DFT results

r²SCAN+U run on ferberite (FeWO4) (space group No. 13) finished: unit-cell volume (12 atoms) = 135.2 Å³, volume per atom = 11.27 Å³
r²SCAN+U run on ZrTi2O6 (space group P1) finished: unit-cell volume = 393.5 Å³, number of atoms in the cell = 36, volume per atom = 10.93 Å³
PET-OMAD-S (machine-learned potential) run on orthorhombic ZrNb2C3 (space group No. 71) finished: unit-cell volume (Z = 2) = 138.2 Å³
DFT-r2SCAN run on AlIn2GaAsP3 (space group Cm) finished: unit-cell volume = 376.2 Å³, number of formula units Z = 2
DFT-PBEsol run on AgSiSb (space group R3m) finished: unit-cell volume (hexagonal axes, Z = 3) = 249.6 Å³
EAM (force field) run on tetragonal Ti4CoAu (space group No. 123) (remark: doubtful: it relaxed to a cell whose proportions differ from the given one's by over 8%) finished: unit-cell volume (Z = 1) = 100.1 Å³, volume per atom = 16.68 Å³
r²SCAN+SOC run on tetragonal Y2NBi (space group No. 129) finished: unit-cell volume (Z = 2) = 187.0 Å³, volume per atom = 23.37 Å³
PET-MAD-S 1.6 (machine-learned potential) run on trigonal InGa2AlAs4 (space group No. 156) finished: unit-cell volume = 193.8 Å³, number of formula units Z = 1
DFT-r2SCAN run on hexagonal Ti3Cr3BP2 (space group No. 189) finished: unit-cell volume (Z = 1) = 110.4 Å³
PET-OMat-S (machine-learned potential) run on ZrCd3 (space group Pm-3m) finished: unit-cell volume (Z = 1) = 86.64 Å³, volume per atom = 21.66 Å³
AM05 run on galena (PbS) (space group No. 225) finished: unit-cell volume = 206.6 Å³, number of atoms in the cell = 8
r²SCAN+rVV10 run on orthorhombic MnO(OH) (space group No. 31) finished: unit-cell volume (8 atoms) = 66.40 Å³